r2SCAN run on Hf7As2P2 (space group Imm2) finished: volume of the conventional unit cell = 410.7 Å³, number of formula units Z = 2, volume per atom = 18.67 Å³
r²SCAN+U run on orthorhombic Rb2FeO4 (space group Pnma) finished: volume of the conventional unit cell (28 atoms) = 510.4 Å³, volume per atom = 18.23 Å³
r2SCAN run on orthorhombic Co3SnSi (space group Pnma) finished: volume of the conventional unit cell (20 atoms) = 268.2 Å³
PBEsol run on tetragonal ScRhIn5 (space group P4/mmm) finished: volume of the conventional unit cell = 149.1 Å³, number of atoms in the cell = 7
r2SCAN run on skutterudite IrP3 finished: volume of the conventional unit cell = 520.3 Å³, number of atoms in the cell = 32
r2SCAN run on monoclinic ReN2 (space group P21/c) finished: volume of the conventional unit cell = 129.2 Å³, number of formula units Z = 4
r2SCAN run on tetragonal V8Re (space group I4/mmm) finished: volume of the conventional unit cell (18 atoms) = 241.2 Å³
PBEsol run on monoclinic CaV3O8 (space group P21/m) finished: volume of the conventional unit cell = 294.1 Å³, number of formula units Z = 2
HSEsol run on tetragonal Ca2ZnN2 (space group I4/mmm) finished: volume of the conventional unit cell = 156.2 Å³, number of formula units Z = 2
r²SCAN+U run on BeCr2O4 (space group Pnma) finished: volume of the conventional unit cell (Z = 4) = 253.7 Å³, volume per atom = 9.060 Å³
r2SCAN run on orthorhombic Fe5Ga (space group Cmmm) finished: volume of the conventional unit cell = 145.1 Å³, number of atoms in the cell = 12, volume per atom = 12.09 Å³
HSE06 run on trigonal PtAlNi (space group P3m1) finished: volume of the conventional unit cell (Z = 2) = 79.72 Å³
EAM (force field) run on NiPtCu6 (space group P4/mmm) finished: volume of the conventional unit cell (8 atoms) = 92.76 Å³, volume per atom = 11.59 Å³
r²SCAN+rVV10 run on orthorhombic Ru3Ir (space group Pmm2) finished: volume of the conventional unit cell = 54.19 Å³, number of formula units Z = 1
MACE-MPA-0+D3(BJ) (machine-learned potential) run on MgCd2S3 (space group P-3m1) finished: volume of the conventional unit cell = 114.3 Å³, number of atoms in the cell = 6
r2SCAN run on tetragonal Zr3Ge2 (space group P4/mbm) finished: volume of the conventional unit cell = 194.9 Å³, number of formula units Z = 2
r2SCAN run on monoclinic Si4O7BrCl (space group C2/m) finished: volume of the conventional unit cell = 2399 Å³, number of atoms in the cell = 104
PBEsol run on monoclinic InAlGa2S6 (space group Cm) finished: volume of the conventional unit cell = 398.9 Å³, number of formula units Z = 2
LDA run on tetragonal In5GaS8 (space group I-4) finished: volume of the conventional unit cell = 617.7 Å³, number of atoms in the cell = 28
PBE run on Bi2TeO6 (space group P21/c) finished: volume of the conventional unit cell (18 atoms) = 250.9 Å³, volume per atom = 13.94 Å³
PBE run on rhombohedral Cd6PAs3 (space group R-3m) finished: volume of the conventional unit cell (hexagonal axes) = 789.3 Å³, number of atoms in the cell = 30
GFN1-xTB (tight binding) run on orthorhombic WMo3Se8 (space group Pmm2) (remark: doubtful: it relaxed to a cell whose proportions differ from the given one's by over 8%) finished: volume of the conventional unit cell = 236.8 Å³, number of atoms in the cell = 12, volume per atom = 19.74 Å³
r²SCAN+rVV10+SOC run on monoclinic Tl3InP2Sb2 (space group C2) finished: volume of the conventional unit cell (16 atoms) = 493.3 Å³
PBEsol run on cubic MnAu (space group Pm-3m) (remark: not the ground state) finished: volume of the conventional unit cell = 31.78 Å³, number of formula units Z = 1
r2SCAN run on GaAl4 (space group P-3m1) finished: volume of the conventional unit cell = 162.6 Å³, number of formula units Z = 2
PET-OMat-S (machine-learned potential) run on triclinic V4O2HF7 (space group P1) finished: volume of the conventional unit cell (14 atoms) = 173.3 Å³
r²SCAN+rVV10 run on orthorhombic K2NaVSe4 (space group Fddd) finished: volume of the conventional unit cell = 1941 Å³, number of atoms in the cell = 64
HSE06 run on GdAu3O6 (space group Pmmn) finished: volume of the conventional unit cell (20 atoms) = 289.6 Å³, volume per atom = 14.48 Å³
PBE run on tetragonal AuCuAs (space group P4/nmm) finished: volume of the conventional unit cell = 105.1 Å³, number of atoms in the cell = 6
r2SCAN run on orthorhombic V11Ru (space group Immm) finished: volume of the conventional unit cell (24 atoms) = 317.0 Å³, volume per atom = 13.21 Å³
rVV10 run on ZnCdAl2Br8 (space group P1) finished: volume of the conventional unit cell = 366.2 Å³, number of formula units Z = 1
r2SCAN run on tetragonal Fe2RhCu (space group I4/mmm) finished: volume of the conventional unit cell = 100.2 Å³, number of atoms in the cell = 8